crystal & method & remark & result \\
\hline
diamond(111) with a LaH$_2$ overlayer & r²SCAN with HSE06 band edges & this method failed its lab check & n-type Schottky barrier 4.23 eV; p-type Schottky barrier 1.07 eV \\
a-Nb$_{0.7}$Zr$_{0.3}$O$_{2.35}$–InGaAs$_2$ interface & r²SCAN with hybrid band edges & a learned potential made the glass; this method failed its lab check & barrier height for electrons going from InGaAs$_2$ to Nb$_{0.7}$Zr$_{0.3}$O$_{2.35}$ 1.512 eV; barrier height for holes going from InGaAs$_2$ to Nb$_{0.7}$Zr$_{0.3}$O$_{2.35}$ 3.283 eV \\